First-principles data

With r2SCAN meta-GGA, we obtain for LuPd₂Sn (#225) a mean onsite force constant of the lutetium atoms of 126 N/m, a mean onsite force constant of the palladium atoms of 48 N/m and a mean onsite force constant of the tin atoms of 105 N/m.
With r2SCAN meta-GGA, we obtain for Li₃Ce₂ZrSe₆ (#12) a ΔE_hull of 40 meV/atom, a cohesive energy per atom of 4.56 eV/atom and a mass per unit volume of 5.01 g/cm3.
Calculations on SrMoMnP₂ (#119) with r2SCAN meta-GGA yield an imaginary part of the interband dielectric function at 0.5 eV of 20, an imaginary part of the interband dielectric function at 0.75 eV of 24, an imaginary part of the interband dielectric function at 1 eV of 24, an imaginary part of the interband dielectric function at 1.25 eV of 14, an imaginary part of the interband dielectric function at 1.5 eV of 12 and an imaginary part of the interband dielectric function at 2 eV of 14.
Calculations on FrGdO₂ (#194) with r2SCAN meta-GGA yield a B/G of 2.08, a longitudinal elastic wave velocity (vl) of 3.94 km s⁻¹, a shear sound velocity of 2.13 km s⁻¹, an average sound velocity of 2.38 km s⁻¹, a Debye temperature TD of 262 K and a lower limit of lattice thermal conductivity of 0.62 W/(m·K).
Calculations on the F_O–Hᵢ center in wurtzite BeO with PBE0 (remark: some electrons of F_O–H_i(-4) may be the host's own; F_O–H_i(-4) may not be converged) yield an ε(2-/4-) − Ev of 9.45 eV.
With r2SCAN meta-GGA, we obtain for TaRuRhIr (#47) an elastic constant C11 of 458 GPa, an elastic constant C12 of 248 GPa, an elastic constant C13 of 238 GPa, an elastic constant C22 of 467 GPa, an elastic constant C23 of 215 GPa and an elastic constant C33 of 492 GPa.
With HSE06 hybrid DFT, we obtain for vacancy-ordered double perovskite Rb₂SnBr₆ (#225) a computed minimum direct band gap of 2.24 eV, a bandgap calculated with spin–orbit coupling (SOC) of 2.13 eV and a computed smallest direct gap including spin–orbit coupling (SOC) of 2.13 eV.
With HSE06 + spin-orbit coupling, we obtain for AgCuO₂ (#12) an intrinsic carrier concentration at 600 K of 1.9e+17 cm⁻³ and an intrinsic carrier concentration at 900 K of 4.8e+18 cm⁻³.
Calculations on a random solid solution of (Gd₀.₇₅Y₀.₂₅)₂Ti₂O₇ (#227) with HSE06 hybrid DFT yield a computed Eg of 4.45 eV.
With r2SCAN meta-GGA, we obtain for BaPtSn₄ (#63) an electric field gradient Vzz at Ba of -2.97 ×10²¹ V/m², a η of the EFG at Ba of 0.19, a Ba quadrupolar coupling constant CQ (absolute value) of 16.9 MHz and a highest nuclear quadrupole resonance frequency of barium of 8.51 MHz.
With r2SCAN meta-GGA, we obtain for Ba₂CaPbF₈ (#139) a splitting of the top two valence bands of 1.19 eV.
Calculations on Ba₃Pb₃Ti₅SnO₁₈ (#8) with r2SCAN meta-GGA yield a volume of 13.0 Å3/atom.
Calculations on hexagonal Co₂Ge with r2SCAN meta-GGA yield a paramagnetic Curie–Weiss temperature of 477 K.
Calculations on free holes in cubic Mg₂Ge with r²SCAN + spin-orbit coupling (remark: The undoped crystal's own electrons and holes change the coefficient by 10 μV/K or more up to 10¹⁹ per cm³ at 600 K and up to 10²⁰ at 900 K, and the second set's often at heavier doping and lower temperature too. Those values, of which some even have their sign reversed, hang on the gap, and on giving electrons and holes the same relaxation time. r2SCAN usually makes a gap too narrow. HSE06 gives these bands a gap of 0.44 eV) yield a Seebeck coefficient at 900 K and a carrier concentration of 1e+18 cm⁻³ of -23 μV K⁻¹, a Seebeck coefficient at 900 K and a carrier concentration of 1e+19 cm⁻³ of 140 μV K⁻¹, a Seebeck coefficient at 900 K and a carrier concentration of 1e+20 cm⁻³ of 280 μV K⁻¹ and a Seebeck coefficient at 900 K and a carrier concentration of 1e+21 cm⁻³ of 124 μV K⁻¹.
Calculations on Ca₂As₂O₇ (#92) with an optimally tuned hybrid (PBE-based, with a spin-orbit correction) yield a computed energy difference ΔEg between the smallest direct and fundamental band gaps using the optimally tuned (OT) hybrid of 0.09 eV.
Calculations on Rh₃Ni₄ (#12) with PBEsol+SOC yield a computed Eg of 0.00 eV.
Calculations on BeS (#136) with r2SCAN meta-GGA yield an ab-plane hole mass of 0.59 m₀ and a mh* (∥ c) of 1.5 m₀.
With r²SCAN+rVV10, we obtain for Ag₈Hg₁₆In₇ZrSe₃₂ (#1) a volume of 28.3 Å3/atom.
Calculations on CsNaMg₂As₂ (#99) with r2SCAN meta-GGA yield a directional harmonic mean hole mass ⟨1/mh*⟩⁻¹ of 0.633 m₀.
With r²SCAN+rVV10, we obtain for LiTa₃O₈ (110) grown on barium telluride (100) an ideal work of separation of 0.528 J/m², a closest atomic contact across the interface of 2.63 Å and an interface dipole of -0.514 eV.
With evGW0@r²SCAN, we obtain for stannite Cu₂ZnSiTe₄ ((110) in-plane biaxial strain of +1.5%) a computed min. direct gap of 0.804 eV. Experiment gives unstrained Cu2ZnSiTe4 (stannite, I-42m) a band gap of 1.47 eV (300 K, direct).
With r2SCAN meta-GGA, we obtain for SmP5O14 (P21/c) a Bader partial charge averaged over Sm sites of 2.44 e, a Bader partial charge averaged over P sites of 3.88 e and a Bader partial charge averaged over O sites of -1.56 e.
With r²SCAN+rVV10, we obtain for GeAsTe₂ (#47) a perceptual lightness L* of 94, an a* value of 1, a color parameter b* of 0.00 and a C*ab of 1.
With r²SCAN + spin-orbit coupling, we obtain for electrons in AgB4O6F (C2) a Seebeck coefficient at room temperature and a carrier concentration of 1e+18 cm⁻³ of -446 μV K⁻¹, a Seebeck coefficient at room temperature and a carrier concentration of 1e+19 cm⁻³ of -252 μV K⁻¹, a Seebeck coefficient at room temperature and a carrier concentration of 1e+20 cm⁻³ of -91 μV K⁻¹ and a Seebeck coefficient at room temperature and a carrier concentration of 1e+21 cm⁻³ of -22 μV K⁻¹.
Calculations on ZrMoO5 (C2/c) with r2SCAN meta-GGA yield a Mo quadrupolar coupling constant CQ (absolute value) of 1.88 MHz and a highest nuclear quadrupole resonance frequency of molybdenum of 0.528 MHz.
With r²SCAN + spin-orbit coupling, we obtain for electron transport in In₂GeSe (#122) (remark: The undoped crystal's own electrons and holes change the coefficient by 10 μV/K or more up to 10¹⁸ per cm³ at 600 K and up to 10¹⁸ at 900 K, and the second set's often at heavier doping and lower temperature too. Those values hang on the gap, and on giving electrons and holes the same relaxation time. r2SCAN usually makes a gap too narrow. HSE06 gives these bands a gap of 0.43 eV) a maximum S²σ/τ at room temperature of 0.48 ×10¹⁰ W/(m K² s), a maximum S²σ/τ at 600 K of 1.6 ×10¹⁰ W/(m K² s) and a maximum S²σ/τ at 900 K of 3.3 ×10¹⁰ W/(m K² s).
With PET-OMAD-S+D3(BJ) (machine-learned potential), we obtain for Ga4B3As7 (R3m) (-1% biaxial strain in the (0001) plane) a volume of 17.9 Å3/atom.
Calculations on MgPd₂Sn (#123) with r2SCAN meta-GGA yield an imaginary part of the interband dielectric function at 0.5 eV of 19, an imaginary part of the interband dielectric function at 0.75 eV of 11, an imaginary part of the interband dielectric function at 1 eV of 13, an imaginary part of the interband dielectric function at 1.25 eV of 12, an imaginary part of the interband dielectric function at 1.5 eV of 13 and an imaginary part of the interband dielectric function at 2 eV of 6.1.
Calculations on La₈MgCo₂ (#12) with r2SCAN meta-GGA yield a Bader partial charge averaged over La sites of 0.41 e, a Bader partial charge averaged over Mg sites of 0.51 e and a Bader partial charge averaged over Co sites of -1.88 e.
With LC-ωPBE+SOC, we obtain for Pb₅Ge₂S₅Se₂ (#160) (lattice fixed to that of Pb₅Sn₂S₅Se₂) a computed Eg of 4.37 eV.
Calculations on F-43m SiGe(110) on Fd-3m Si(110) with r²SCAN+rVV10 yield an ideal work of separation of 3.48 J/m², a closest atomic contact across the interface of 2.35 Å and an interface dipole of 0.0670 eV.
With r2SCAN meta-GGA, we obtain for Sc₃Hf₄TaN₈ (#166) a perceptual lightness L* of 94, an a* value of -9, a color parameter b* of 31 and a C*ab of 32.